{"compound": "non-crystalline O0.6La0.4", "system": "H on the O site", "method": "HSE06 hybrid DFT", "remark": "this method failed its lab check; a learned potential made the glass; the carrier often lies away from the defect", "σ of ε(0/-1) − E_VBM over sites [eV]": 0.05, "σ of ε(+1/-1) − E_VBM over sites [eV]": 0.11}
{"compound": "amorphous Si3N4", "system": "Zr on Si's site", "method": "HSE06 hybrid DFT", "remark": "this method failed its lab check in oxides; a learned potential made the glass", "σ of ε(0/-1) − E_VBM over sites [eV]": 0.37}
{"compound": "non-crystalline O0.6667Ti0.3333", "system": "interstitial N", "method": "HSE06 hybrid DFT", "remark": "this method failed its lab check; a learned potential made the glass", "σ of ε(+1/0) − E_VBM over sites [eV]": 0.16, "σ of ε(0/-1) − E_VBM over sites [eV]": 0.27, "σ of ε(-1/-2) − E_VBM over sites [eV]": 0.29, "σ of ε(-2/-3) − E_VBM over sites [eV]": 0.62, "σ of ε(0/-2) − E_VBM over sites [eV]": 0.16, "σ of ε(-1/-3) − E_VBM over sites [eV]": 0.38}
{"compound": "non-crystalline Si0.4N0.4O0.2", "system": "Sn on the Si site", "method": "HSE06 hybrid DFT", "remark": "this method failed its lab check in oxides; a learned potential made the glass", "σ of ε(0/-1) − E_VBM over sites [eV]": 0.35, "σ of ε(-1/-2) − E_VBM over sites [eV]": 0.47, "σ of ε(0/-2) − E_VBM over sites [eV]": 0.35}